Formula, Symmetry, System, Theory, Result
CsInSnCl6, P312, -, r²SCAN+rVV10, distance to the next valence band 1.48 eV
Nb₁₄VRu, P4/mmm, -, DFT (r2SCAN), "electrons per atom (filled shells, Nb 4d) 4.2; band centre from the Fermi level (filled shells, Nb 4d) -1.76 eV; electrons per atom (filled shells, V 3d) 3.7; band centre from the Fermi level (filled shells, V 3d) -1.39 eV; electrons per atom (filled shells, Ru 4d) 7.2; band centre from the Fermi level (filled shells, Ru 4d) -2.63 eV"
MnAlBr5, C2/c, -, r²SCAN+U+rVV10, energy above hull 68 meV/atom; density 3.69 g/cm³
CaSeF₆, R3̄, free carriers (electrons), HSE06 + spin-orbit coupling, highest power factor over relaxation time (300 K) 16 ×10¹⁰ W/(m K² s); highest power factor over relaxation time (600 K) 21 ×10¹⁰ W/(m K² s); highest power factor over relaxation time (900 K) 19 ×10¹⁰ W/(m K² s)
SrZnB₂O₅, C2, -, DFT (r2SCAN), isochoric specific heat at 298 K 0.568 J/(g K)
Bi₂Sn₃Te₂S₄, R3̄m, -, HSE06 + spin-orbit coupling, undoped Seebeck coefficient (600 K) 12 μV/K
LiCaMgSiN₃, C2/m, -, DFT (r2SCAN), density 2.90 g/cm³; energy above competing phases 3 meV/atom; cohesive energy 4.69 eV/atom
LiBaIrF₆, P3̄1c, -, DFT (r2SCAN), shear modulus 16 GPa; Young's modulus 43 GPa